Simulation summary

Q: What does r2SCAN meta-GGA give for SiP2O7 (space group P63/m, #176)?
A: The frequency of the strongest IR mode between 770 and 1250 cm⁻¹ is 1144 cm^-1, the fraction of the full-spectrum IR intensity in the strongest line between 770 and 1250 cm⁻¹ is 35 %, the IR intensity of the strongest mode between 770 and 1250 cm⁻¹ is 3455 km/mol per formula unit and the integrated infrared intensity per unit volume over the 770–1250 cm⁻¹ region is 48.59 km/mol per Å³.

Task: estimate the r²SCAN+rVV10 result for LuHBr (space group P4/nmm).
Answer: density 8.00 g cm⁻³, formation energy with respect to competing phases 263 meV/atom, atomisation energy per atom 3.90 eV atom⁻¹ and density of states at the Fermi level 0.48 per eV per atom